First-principles data

crystal & space group & functional & remark & total spin moment [μB/formula unit] \\
\hline
pyrite-type ZnSe2 & Pa-3 & r²SCANh & - & 0.00 \\
beta-strontium carbodiimide & R$\bar{3}$m & optB86b-vdW & - & 0.00 \\
NO$_5$PrSrTc$_2$ & I222 & r2SCAN & 4f moments left out & 0.00 \\
ErMn$_6$Sn$_6$ & P6/mmm & r2SCAN & 4f moments left out & 0.00 \\
pyrite-type nickel diselenide & Pa$\bar{3}$ & MS2 & in its own antiferromagnetic order & 0.00 \\
Co$_{17}$Ir$_3$Th$_4$ & P$\bar{6}$2m & r2SCAN & - & 27.02 \\
Ba3Fe4O12 & Im-3m & r2SCAN & - & 15.83 \\
OScTi & P4/nmm & r2SCAN & - & 0.00 \\
HgO$_7$S$_2$ & C2/c & HSE06+D3 & - & 0.00 \\
Cd$_3$Fe$_4$Ga$_4$MnS$_{16}$ & P1 & r2SCAN & the magnetic order is undecided & 5.00 \\
Co$_3$Fe$_5$Pt$_2$ & P4/mmm & LDA & another spin order may be lower & 18.36 \\
Fe$_2$PdRu & P4/mmm & vdW-DF-cx & doubtful & 0.00 \\